Calculated properties

* SrSnTa2O7 (I-4m2), hole carriers: r2SCAN with spin–orbit coupling (remark: The undoped crystal's own electrons and holes change the coefficient by 10 μV/K or more up to 10¹⁸ per cm³ at 600 K and up to 10¹⁹ at 900 K, and the second set's often at heavier doping and lower temperature too. Those values, of which some even have their sign reversed, hang on the gap, and on giving electrons and holes the same relaxation time. r2SCAN usually makes a gap too narrow. HSE06 gives these bands a gap of 1.33 eV) maximum power factor divided by relaxation time at 300 K 5.6 ×10¹⁰ W/(m K² s), maximum power factor divided by relaxation time at 600 K 11 ×10¹⁰ W/(m K² s), maximum power factor divided by relaxation time at 900 K 15 ×10¹⁰ W/(m K² s)
* ZnBeSe2 (Pna2_1), CB electrons: r2SCAN with spin–orbit coupling maximum power factor divided by relaxation time at 300 K 20 ×10¹⁰ W/(m K² s), maximum power factor divided by relaxation time at 600 K 54 ×10¹⁰ W/(m K² s), maximum power factor divided by relaxation time at 900 K 86 ×10¹⁰ W/(m K² s)
* InAlP2 (P-4m2), CB electrons: r2SCAN with spin–orbit coupling maximum power factor divided by relaxation time at 300 K 12 ×10¹⁰ W/(m K² s), maximum power factor divided by relaxation time at 600 K 42 ×10¹⁰ W/(m K² s), maximum power factor divided by relaxation time at 900 K 88 ×10¹⁰ W/(m K² s)
* CsCu2Br3 (Cmcm), CB electrons: r2SCAN with spin–orbit coupling maximum power factor divided by relaxation time at 300 K 2.4 ×10¹⁰ W/(m K² s), maximum power factor divided by relaxation time at 600 K 6.5 ×10¹⁰ W/(m K² s), maximum power factor divided by relaxation time at 900 K 11 ×10¹⁰ W/(m K² s)
* HfS2 (R-3m), holes: HSE06 with spin–orbit coupling maximum power factor divided by relaxation time at 300 K 16 ×10¹⁰ W/(m K² s), maximum power factor divided by relaxation time at 600 K 36 ×10¹⁰ W/(m K² s), maximum power factor divided by relaxation time at 900 K 59 ×10¹⁰ W/(m K² s)
* Be5Te3Se2 (I-4m2), electrons: r2SCAN with spin–orbit coupling peak τ-scaled power factor σS²/τ at 300 K under the constraint abs(S) ≥ 100 μV K⁻¹ 6.0 ×10¹⁰ W/(m K² s)
* Ba4Nb2O9 (P6_3/m), CB electrons: HSE06 with spin–orbit coupling maximum power factor divided by relaxation time at 300 K 13 ×10¹⁰ W/(m K² s), maximum power factor divided by relaxation time at 600 K 22 ×10¹⁰ W/(m K² s), maximum power factor divided by relaxation time at 900 K 25 ×10¹⁰ W/(m K² s)
* thortveitite (Sc2Si2O7) (C2/m), hole carriers: r2SCAN with spin–orbit coupling maximum power factor divided by relaxation time at 300 K 13 ×10¹⁰ W/(m K² s), maximum power factor divided by relaxation time at 600 K 23 ×10¹⁰ W/(m K² s), maximum power factor divided by relaxation time at 900 K 25 ×10¹⁰ W/(m K² s)
* Na2TiF6 (P321), hole carriers: r2SCAN with spin–orbit coupling (remark: The holes are so heavy that they may hop rather than move in bands, which the calculation assumes) maximum power factor divided by relaxation time at 300 K 2.1 ×10¹⁰ W/(m K² s), maximum power factor divided by relaxation time at 600 K 1.7 ×10¹⁰ W/(m K² s), maximum power factor divided by relaxation time at 900 K 1.7 ×10¹⁰ W/(m K² s)
* Ag8Te3Se (P1), CB electrons: HSE06 with spin–orbit coupling maximum power factor divided by relaxation time at 300 K 2.0 ×10¹⁰ W/(m K² s), maximum power factor divided by relaxation time at 600 K 5.1 ×10¹⁰ W/(m K² s), maximum power factor divided by relaxation time at 900 K 8.9 ×10¹⁰ W/(m K² s)
* post-perovskite CaPtO3, hole carriers: r2SCAN with spin–orbit coupling maximum power factor divided by relaxation time at 300 K 30 ×10¹⁰ W/(m K² s), maximum power factor divided by relaxation time at 600 K 42 ×10¹⁰ W/(m K² s), maximum power factor divided by relaxation time at 900 K 45 ×10¹⁰ W/(m K² s)
* LaAgF4 (P4/mmm), hole carriers: HSE06 with spin–orbit coupling (remark: The holes are so heavy that they may hop rather than move in bands, which the calculation assumes) maximum power factor divided by relaxation time at 300 K 10 ×10¹⁰ W/(m K² s), maximum power factor divided by relaxation time at 600 K 10 ×10¹⁰ W/(m K² s), maximum power factor divided by relaxation time at 900 K 9.1 ×10¹⁰ W/(m K² s)
* Ba3SnO (Imma), holes: r2SCAN with spin–orbit coupling (remark: The undoped crystal's own electrons and holes change the coefficient by 10 μV/K or more up to 10¹⁹ per cm³ at 300 K, up to 10²⁰ at 600 K and up to 10²⁰ at 900 K, and the second set's often at heavier doping and lower temperature too. Those values hang on the gap, and on giving electrons and holes the same relaxation time. r2SCAN can close a real gap) peak τ-scaled power factor σS²/τ at 300 K under the constraint abs(S) ≥ 100 μV K⁻¹ 4.4 ×10¹⁰ W/(m K² s), peak τ-scaled power factor σS²/τ at 600 K under the constraint abs(S) ≥ 100 μV K⁻¹ 9.4 ×10¹⁰ W/(m K² s)
* Sr6Se5 (C2/m), hole carriers: r2SCAN with spin–orbit coupling (remark: The undoped crystal's own electrons and holes change the coefficient by 10 μV/K or more up to 10¹⁸ per cm³ at 300 K, up to 10²⁰ at 600 K and up to 10²⁰ at 900 K, and the second set's often at heavier doping and lower temperature too. Those values, of which some even have their sign reversed, hang on the gap, and on giving electrons and holes the same relaxation time. r2SCAN usually makes a gap too narrow. HSE06 gives these bands a gap of 0.71 eV) maximum power factor divided by relaxation time at 300 K 14 ×10¹⁰ W/(m K² s), maximum power factor divided by relaxation time at 600 K 15 ×10¹⁰ W/(m K² s), maximum power factor divided by relaxation time at 900 K 13 ×10¹⁰ W/(m K² s)
* monoclinic GaTe, CB electrons: r2SCAN with spin–orbit coupling maximum power factor divided by relaxation time at 300 K 12 ×10¹⁰ W/(m K² s), maximum power factor divided by relaxation time at 600 K 34 ×10¹⁰ W/(m K² s), maximum power factor divided by relaxation time at 900 K 66 ×10¹⁰ W/(m K² s)
* BaTi2O5 (C2/m), CB electrons: r2SCAN with spin–orbit coupling maximum power factor divided by relaxation time at 300 K 4.8 ×10¹⁰ W/(m K² s), maximum power factor divided by relaxation time at 600 K 13 ×10¹⁰ W/(m K² s), maximum power factor divided by relaxation time at 900 K 20 ×10¹⁰ W/(m K² s)
* CdZrF6 (Fm-3m), CB electrons: HSE06 with spin–orbit coupling maximum power factor divided by relaxation time at 300 K 3.4 ×10¹⁰ W/(m K² s), maximum power factor divided by relaxation time at 600 K 9.9 ×10¹⁰ W/(m K² s), maximum power factor divided by relaxation time at 900 K 19 ×10¹⁰ W/(m K² s)
* Zn2SeS (R3m), CB electrons: r2SCAN with spin–orbit coupling maximum power factor divided by relaxation time at 300 K 1.6 ×10¹⁰ W/(m K² s), maximum power factor divided by relaxation time at 600 K 4.5 ×10¹⁰ W/(m K² s), maximum power factor divided by relaxation time at 900 K 8.0 ×10¹⁰ W/(m K² s)
* AgCuCdSnSe4 (I-4), CB electrons: HSE06 with spin–orbit coupling peak τ-scaled power factor σS²/τ at 600 K under the constraint abs(S) ≥ 100 μV K⁻¹ 3.0 ×10¹⁰ W/(m K² s), peak τ-scaled power factor σS²/τ at 900 K under the constraint abs(S) ≥ 100 μV K⁻¹ 7.0 ×10¹⁰ W/(m K² s)
* KCu2NbS4 (Ama2), hole carriers: r2SCAN with spin–orbit coupling maximum power factor divided by relaxation time at 300 K 14 ×10¹⁰ W/(m K² s), maximum power factor divided by relaxation time at 600 K 26 ×10¹⁰ W/(m K² s), maximum power factor divided by relaxation time at 900 K 31 ×10¹⁰ W/(m K² s)
* Sr3AgSbO6 (R-3c), CB electrons: r2SCAN with spin–orbit coupling maximum power factor divided by relaxation time at 300 K 2.6 ×10¹⁰ W/(m K² s), maximum power factor divided by relaxation time at 600 K 7.1 ×10¹⁰ W/(m K² s), maximum power factor divided by relaxation time at 900 K 13 ×10¹⁰ W/(m K² s)
* MgCd7O8 (P3m1), CB electrons: HSE06 with spin–orbit coupling maximum power factor divided by relaxation time at 300 K 1.8 ×10¹⁰ W/(m K² s), maximum power factor divided by relaxation time at 600 K 5.0 ×10¹⁰ W/(m K² s), maximum power factor divided by relaxation time at 900 K 9.0 ×10¹⁰ W/(m K² s)